According to r²SCAN+SOC, conduction electrons in ordered Mg₀.₅Zn₀.₅Te in I4̄2d, #122 has a Seebeck coefficient (1e+18 cm⁻³ doping, 900 K) of -462 μV/K, a Seebeck coefficient (1e+19 cm⁻³ doping, 900 K) of -280 μV/K, a Seebeck coefficient (1e+20 cm⁻³ doping, 900 K) of -186 μV/K and a Seebeck coefficient (1e+21 cm⁻³ doping, 900 K) of -135 μV/K.

According to r²SCAN+rVV10, ScY₂N₃ in P3̄m1, #164 has a maximum directional lattice thermal conductivity at 300 K from the Boltzmann transport equation with r2SCAN of 13.63 W/(m K).

According to optB88-vdW, gamma-CuTi (+3% biaxial strain in the (110) plane) has a density of states N(E) averaged over approximately EF ± 0.2 eV of 0.631 states/eV per atom, a Fermi velocity averaged over the Fermi surface of 3.794 10⁵ m/s, a strain energy per atom of 17.59 meV per atom and a ⟨σ∥⟩ (tension positive) of 6.488 GPa.

According to r2SCAN, BaZrO3 in P21/m has a calculated direct gap Eg,dir of 4.102 eV. In the lab, BaZrO3 (cubic perovskite, Pm-3m) shows a smallest direct gap of 5.3 eV (Γ-Γ).

At the r2SCAN level, Ag₄CuMg₃ in I4/mmm, #139 shows an elastic stiffness constant C11 of 140 GPa, an elastic stiffness constant C12 of 25.8 GPa, an elastic stiffness constant C13 of 73.8 GPa, an elastic stiffness constant C33 of 93.8 GPa, an elastic stiffness constant C44 of 53.4 GPa and an elastic stiffness constant C66 of 7.5 GPa.

At the HSE06, with r²SCAN's spin-orbit correction level, Al₂Se₂S in Cc, #9 (wavelength: 193, thickness: 2000, diameter: 80, bias: 5, gap: HSE06, bands: semilocal) shows a calculated photodiode band gap of 3.67 eV.

At the r²SCAN+rVV10 level, CuBaCl₃ in P2₁/c, #14 shows a calculated band gap of 3.06 eV.

According to r²SCAN+rVV10, C₁₈H₃₆N₈O₈S₂ in P1̄, #2 has an energy above the ground-state hull of 99 meV per atom, an atomization energy per atom of 4.45 eV/atom and a crystal density of 1.51 g cm⁻³.